First-principles data

r2SCAN+rVV10 gives C10H11NO2S (space group P-1, no. 2) a unit cell volume of 471.0 Å³ and a number of formula units Z of 2.
PBE+D3(BJ) gives Zn3CdSe4 (space group I-42m, no. 121) a unit cell volume of 355.6 Å³, a number of formula units Z of 2 and a volume per atom of 22.23 Å³.
MACE-MPA-0 (machine-learned potential) gives NaInCu2O4 (space group Amm2, no. 38) a unit cell volume of 193.9 Å³ and a number of formula units Z of 2.
MACE-MPA-0 (machine-learned potential) predicts that MoRu3 (space group P-6m2, no. 187) has a unit cell volume (4 atoms) of 57.35 Å³.
r2SCAN meta-GGA gives SrYAgS3 (space group P2_1/m, no. 11) a unit cell volume (Z = 2) of 285.1 Å³.
HSE06 hybrid DFT gives Cs4NaBiSe (space group R3m, no. 160) a unit cell volume (hexagonal axes, Z = 3) of 1180 Å³ and a volume per atom of 56.17 Å³.
r2SCAN meta-GGA gives Ta2ZrSi3C6 (space group P3m1) a unit cell volume (12 atoms) of 151.0 Å³ and a volume per atom of 12.58 Å³.
r2SCAN meta-GGA gives NaGd(CN2)2 (space group R-3m, no. 166) a unit cell volume (hexagonal axes, 24 atoms) of 353.8 Å³ and a volume per atom of 14.74 Å³.
rev-vdW-DF2 gives Ge2MoSe2F4 (space group P-6m2, no. 187) a unit cell volume of 165.0 Å³ and a number of atoms in the cell of 9.
DFT (PBEsol) gives Cs2TaOBr5 (space group I4mm, no. 107) a unit cell volume of 597.6 Å³ and a number of formula units Z of 2.
r2SCAN meta-GGA gives CdTe2 (space group Pa-3, no. 205) a unit cell volume (12 atoms) of 377.0 Å³ and a volume per atom of 31.42 Å³.
r2SCAN meta-GGA predicts that Sm2As4O9 (space group P-1, no. 2) has a unit cell volume (Z = 2) of 464.4 Å³ and a volume per atom of 15.48 Å³.
r2SCAN meta-GGA gives Al2SSe2 (space group Imm2, no. 44) a unit cell volume (Z = 2) of 243.3 Å³ and a volume per atom of 24.33 Å³.
r2SCAN meta-GGA predicts that NaAg2CuCl6 (space group P1, no. 1) has a unit cell volume (10 atoms) of 230.8 Å³.
DFT (PBEsol) predicts that Ga5InP4Sb2 (space group P3m1, no. 156) has a unit cell volume (Z = 1) of 283.9 Å³.
r2SCAN+rVV10 predicts that Ba7Ta6O21 (space group P6_3/mmc, no. 194) has a unit cell volume of 967.0 Å³ and a number of atoms in the cell of 68.